Simulation summary

BaZnAlF7 (#14) was studied in DFT (r2SCAN), where its electron Frohlich coupling equals 4.48, its electron polaron binding equals 210 meV, its electron polaron mass equals 1.8 m_e and its mean longitudinal polar phonon equals 44 meV.
Within DFT (r2SCAN), BiMg2GaO6 (#146) is found to have an electron Frohlich coupling of 1.22, an electron polaron binding of 86 meV, an electron polaron mass of 0.47 m_e and a mean longitudinal polar phonon of 70 meV.
Within r2SCAN+rVV10 and r2SCAN, Ba4SnP4 (#137) is found to have an electron Frohlich coupling of 1.82, an electron polaron binding of 50 meV, a hole Frohlich coupling of 1.72, a hole polaron binding of 47 meV, a hole polaron mass of 1.3 m_e and a mean longitudinal polar phonon of 27 meV.
Within DFT (r2SCAN), CsTa(PO4)2 (C2/m) is found to have an electron Frohlich coupling of 5.40, an electron polaron binding of 333 meV, a hole Frohlich coupling of 11.5 and a mean longitudinal polar phonon of 60 meV.